r2SCAN+U predicts that a random alloy of Mo0.25Ir0.75O2 [P42/mnm] has a volume of 10.8 Å³/atom.
SOGGA predicts that In2Te [C2/m] (-4.5% biaxial strain in the (001) plane) has a volume of 27.7 Å³/atom.
DFT (r2SCAN) gives Pb5CdSn2Se8 [#8] a volume of 28.2 Å³/atom.
DFT (r2SCAN) predicts that Ca3Si2P4 [#14] has a volume of 21.9 Å³/atom.
PET-OMat-S (machine-learned potential) gives ordered Hf0.25Ti0.75Sn2 [#89] a volume of 23.4 Å³/atom.
DFT (r2SCAN) gives YAg2SnS4 [#10] a volume of 21.0 Å³/atom.
DFT (r2SCAN) predicts that Hf6CrAl2 [P-62m] has a volume of 20.0 Å³/atom.
SevenNet-l3i5 (machine-learned potential) gives BaPd2Ge [#166] a volume of 24.4 Å³/atom.
GFN1-xTB (tight binding) predicts that Ga6NP4As [#156] has a volume of 21.2 Å³/atom.
DFT (r2SCAN) gives Zr3Se4 [#65] a volume of 22.4 Å³/atom.
DFT (r2SCAN) predicts that MnFe5 [#65] has a volume of 12.3 Å³/atom.
DFT (r2SCAN) gives CaH2Br2 [#2] a volume of 21.9 Å³/atom.